{"compound": "monoclinic AlGa3N3As", "space_group": "Cm, No. 8", "method": "SevenNet-l3i5 (machine-learned potential)", "volume of the conventional unit cell (16 atoms) [Å³]": 222.4, "volume per atom [Å³]": 13.90}
{"compound": "trigonal HfNbN2", "space_group": "P3m1, No. 156", "method": "DFT (PBE)", "unit cell volume [Å³]": 56.26, "number of formula units Z": 1, "volume per atom [Å³]": 14.07}
{"compound": "cubic Ag3Sn5P6", "space_group": "I-43m, No. 217", "method": "r2SCANh", "volume of the conventional unit cell (56 atoms) [Å³]": 1300, "volume per atom [Å³]": 23.22}
{"compound": "HfSiSe", "space_group": "P4/nmm", "method": "PET-OMAD-S (machine-learned potential)", "unit cell volume (Z = 2) [Å³]": 105.6, "volume per atom [Å³]": 17.61}
{"compound": "tetragonal TaPd", "space_group": "P4/nmm, No. 129", "method": "EAM (force field)", "remark": "doubtful: it relaxed to a cell whose proportions differ from the given one's by over 8%", "cell volume (4 atoms) [Å³]": 68.58}
{"compound": "tetragonal TiPt3Zn2", "space_group": "P4/mmm, No. 123", "method": "DFT (PBEsol)", "conventional cell volume (Z = 1) [Å³]": 85.94}
{"compound": "rock-salt InN", "space_group": "Fm-3m, No. 225", "method": "MACE-MPA-0 (machine-learned potential)", "cell volume V (8 atoms) [Å³]": 103.4, "volume per atom [Å³]": 12.93}
{"compound": "monoclinic Cd3HgGe2Te8", "space_group": "C2, No. 5", "method": "DFT (PBEsol)", "unit cell volume [Å³]": 944.5, "number of atoms in the cell": 28}
{"compound": "hexagonal La2RhSi3", "space_group": "P6/mmm, No. 191", "method": "DFT (r2SCAN)", "volume of the conventional unit cell (Z = 2) [Å³]": 260.3}
{"compound": "rhombohedral Ca2Fe3Sb(PO4)6", "space_group": "R3, No. 146", "method": "r2SCAN+U", "unit cell volume (hexagonal axes) [Å³]": 1396, "number of atoms in the cell": 108, "volume per atom [Å³]": 12.93}
{"compound": "monoclinic BaBiO3", "space_group": "C2/m", "method": "DFT-LDA", "volume of the unit cell (Z = 4) [Å³]": 326.6}
{"compound": "CoIn2F8", "space_group": "P21/c", "method": "PBE+U", "conventional cell volume [Å³]": 307.8, "number of formula units Z": 2, "volume per atom [Å³]": 13.99}